At the LDA level, orthorhombic ordered Zr0.5Ti1.5N (010) [Amm2, orthorhombic] (6.9 Å film) shows a density of states within about 0.2 eV of the Fermi level of 0.845 states/eV per atom. At the r²SCAN level, delafossite PtCoO2 (-1.2% biaxial strain in the (0001) plane) (remark: doubtful: the average over energy may be far from the value at the Fermi level itself, and can even change the other way) shows a density of states within about 0.2 eV of the Fermi level of 0.123 states/eV per atom. At the PBEsol level, Ti6PtAg [Pm-3] (remark: doubtful: the average over energy may be far from the value at the Fermi level itself, and can even change the other way) shows a density of states within about 0.2 eV of the Fermi level of 1.176 states/eV per atom. According to HISS, cubic Ti3Al [Pm-3n, cubic] (remark: doubtful: the average over energy may be far from the value at the Fermi level itself, and can even change the other way) has a density of states within about 0.2 eV of the Fermi level of 0.998 states/eV per atom. At the r²SCAN level, tetragonal Sc4PdAg3 (110) [P4/mmm, tetragonal] (4.7 Å film) shows a density of states within about 0.2 eV of the Fermi level of 1.048 states/eV per atom. According to v2-sregTM, orthorhombic HfSn2 [Cmcm, orthorhombic] (remark: doubtful) has a density of states within about 0.2 eV of the Fermi level of 0.352 states/eV per atom. At the r²SCAN level, tetragonal EuTi2Ir2 [I4/mmm, tetragonal] (on the lattice of CaTi2Ir2) shows a density of states within about 0.2 eV of the Fermi level of 1.104 states/eV per atom, a spin polarisation near the Fermi level of 46.39 % and a largest spin moment on one atom of 6.839 μB. According to TM, A15 Mo3Sn [Pm-3n, cubic] has a density of states within about 0.2 eV of the Fermi level of 0.595 states/eV per atom. According to PBEsol, tetragonal ordered Mg0.5Zn0.5Pd (110) [P4/mmm, tetragonal] (4.2 Å film) (remark: doubtful) has a density of states within about 0.2 eV of the Fermi level of 0.525 states/eV per atom. According to SCAN, MoNiAg2Al6 [Amm2] has a density of states within about 0.2 eV of the Fermi level of 0.279 states/eV per atom. As measured, unstrained V2O3 (R-3c) has an ordered moment of 1.2 μB (for V). At the SOGGA11 level, karelianite (V2O3) (+2.4% uniaxial strain along [0001]) shows a density of states within about 0.2 eV of the Fermi level of 0.582 states/eV per atom, a spin polarisation near the Fermi level of 48.71 % and a largest spin moment on one atom of 1.056 μB. According to BEEF-vdW, monoclinic HfTaSe2Te2 [P2/m, monoclinic] has a density of states within about 0.2 eV of the Fermi level of 0.489 states/eV per atom. At the r2SCAN+rVV10 level, TiSe [Pnma] shows a density of states within about 0.2 eV of the Fermi level of 0.523 states/eV per atom. At the MN12-SX level, cubic NbO [Pm-3m, cubic] shows a density of states within about 0.2 eV of the Fermi level of 0.243 states/eV per atom. At the BEEF-vdW level, the (110) surface of Ru2Ni2Cu [I4/mmm] (3.7 Å film) shows a density of states within about 0.2 eV of the Fermi level of 1.536 states/eV per atom. According to LDA+SOC, tetragonal Hf2Cu [P4/mmm, tetragonal] has a density of states within about 0.2 eV of the Fermi level of 1.001 states/eV per atom. According to PBEsol, tetragonal HfNb2N [P4/nmm, tetragonal] (remark: doubtful: the average over energy may be far from the value at the Fermi level itself, and can even change the other way) has a density of states within about 0.2 eV of the Fermi level of 0.790 states/eV per atom. According to SCAN, C15 HfW2 [Fd-3m, cubic] has a density of states within about 0.2 eV of the Fermi level of 0.405 states/eV per atom. At the PBEsol level, hexagonal Ni3Ge [P63/mmc, hexagonal] shows a density of states within about 0.2 eV of the Fermi level of 0.665 states/eV per atom. According to HSE06, orthorhombic HfNbFe [Imma, orthorhombic] has a density of states within about 0.2 eV of the Fermi level of 0.526 states/eV per atom, a shear modulus (Hill average) of 74.32 GPa, a Young's modulus (Hill average) of 195.9 GPa, a Poisson's ratio (Hill average) of 0.318, a longitudinal speed of sound in a polycrystal of 5.040 km/s and a transverse speed of sound in a polycrystal of 2.603 km/s. At the HSE06 level, trigonal SnGeTe3 [P-31m, trigonal] shows a density of states within about 0.2 eV of the Fermi level of 0.311 states/eV per atom. At the r²SCAN level, trigonal Ga2AlAsSb2 [P3m1, trigonal] (+1.5% uniaxial strain along [0001]) shows a density of states within about 0.2 eV of the Fermi level of 0.019 states/eV per atom, an energy relative to the unstrained cell of 2.081 meV/atom and a uniaxial stress, positive in tension of 1.643 GPa. At the r2SCAN+rVV10 level, rhombohedral LaNiCu2 [R3m, rhombohedral] shows a density of states within about 0.2 eV of the Fermi level of 0.514 states/eV per atom and a mean Fermi velocity of 3.774 10⁵ m/s. At the r²SCAN level, InCoSb [F-43m] shows a density of states within about 0.2 eV of the Fermi level of 0.641 states/eV per atom, a mean Fermi velocity of 5.051 10⁵ m/s, a shear modulus (Hill average) of 39.45 GPa, a Young's modulus (Hill average) of 104.8 GPa, an elastic constant C11 of 170.9 GPa and an elastic constant C12 of 67.05 GPa.